Simulation summary

At the the Bethe-Salpeter equation (on r2SCAN's bands) level, Ge<sub>3</sub>Mg<sub>2</sub>O<sub>8</sub> in C2/m (gap: HSE06) shows a Bethe-Salpeter binding energy E<sub>b</sub> of the first singlet exciton of 0.479 eV, an energy offset ΔE of the lowest optically bright exciton from the lowest singlet state of 27 meV, a splitting between the lowest singlet and the first non-dark singlet of 27 meV, a total oscillator strength f<sub>tot</sub> of the first bright exciton of 0.91 per nm³, a first bright exciton's oscillator strength in its most strongly absorbed polarisation of 2.7 per nm³ and an exciton singlet–triplet splitting of 101.8 meV.
According to the Bethe-Salpeter equation (on r2SCAN's bands), CaI<sub>2</sub>N<sub>2</sub>Sr<sub>3</sub> in Cm has a Bethe-Salpeter binding energy E<sub>b</sub> of the first singlet exciton of 0.481 eV, an energy offset ΔE of the lowest optically bright exciton from the lowest singlet state of 78 meV, a splitting between the lowest singlet and the first non-dark singlet of 0.000 meV, a total oscillator strength f<sub>tot</sub> of the first bright exciton of 0.27 per nm³, a first bright exciton's oscillator strength in its most strongly absorbed polarisation of 0.8 per nm³ and an exciton singlet–triplet splitting of 88.7 meV.